Calculated properties

[r2SCAN+U+rVV10] CoFr₃O₃ in P2₁/m: total magnetic moment = 0.00 μB per formula unit
[r2SCAN+rVV10] Ir₂SrP₂ in P3₂21: net moment per formula unit = 0.00 μB
[DFT-r2SCAN] Ga₂ZnTi in P4/mmm: total spin moment = 0.00 μB/formula unit
[DFT-r2SCAN] UNiBaS₄ in P1̄: total spin moment = 0.00 μB/formula unit
[DFT-HSE06] GaLuN₂ in Pna2₁: magnetic moment per formula unit = 0.00 μB
[DFT-r2SCAN] GaMnSc in P6₃/mmc: net moment = 0.00 μB per formula unit
[DFT-r2SCAN] CoMoZr₄Si₂ in I4/mcm: total spin moment per formula unit = 1.17 μB
[mBEEF] CoMnB₂ in Pmc2₁: total magnetic moment = 2.15 μB per formula unit
[DFT-r2SCAN] Mn₂HfMg in P3: total spin moment per formula unit = 0.00 μB
[DFT-r2SCAN] ZnScAsS in P6₃mc: magnetic moment = 0.00 μB per formula unit
[r2SCAN+U] Ni₃Zn₂O₈ in R3̄m: magnetic moment = 0.00 μB/formula unit
[N12] Co₂CrGe in Cmmm (remark: another spin order may be lower): net moment per formula unit = 4.01 μB